r²SCAN with hybrid band edges gives a GaN channel with an a-Sr0.8B0.2O1.1 dielectric (remark: a learned potential made the glass; this method failed a lab check: barrier for electrons) a conduction-edge offset (insulator minus the semiconductor) of 1.59 eV.